Simulation summary

At the r²SCAN level, CrRuRh4 [C2/m] shows a density of states at the Fermi level of 0.90 per eV per atom.
At the r²SCAN level, BaPdH4 [Cmcm] shows a density of states at the Fermi level of 0.25 per eV per atom.
At the r²SCAN level, LaRu2GeP [I4mm] shows a density of states at the Fermi level of 0.46 per eV per atom.
At the r²SCAN level, La9Ru2Ir4 [P-3c1] shows a density of states at the Fermi level of 0.53 per eV per atom.
According to r²SCAN, Ni12GaGe3 [P4/mmm] has a density of states at the Fermi level of 0.55 per eV per atom.
At the r²SCAN level, La12Cu5Sn [Immm] shows a density of states at the Fermi level of 0.96 per eV per atom.
At the r²SCAN level, Sc4Se2S [Cmmm] shows a density of states at the Fermi level of 0.47 per eV per atom.
At the r²SCAN level, BaIn(AsO4)2 [C2/m] shows a density of states at the Fermi level of 0.36 per eV per atom.
At the r²SCAN level, Nb6Ir7Al16 [Fm-3m] shows a density of states at the Fermi level of 0.40 per eV per atom.
At the r²SCAN level, Co3In4 [R-3m] shows a density of states at the Fermi level of 0.59 per eV per atom.
According to r²SCAN, Au4GaGe [P4/mmm] has a density of states at the Fermi level of 0.34 per eV per atom.
At the r²SCAN level, Sc4Rh3Ge [Pmmm] shows a density of states at the Fermi level of 0.39 per eV per atom.